Simulation summary

[DFT-PBE] K2PdCl6 (#128): volume of the unit cell = 499.0 Å³, number of formula units Z = 2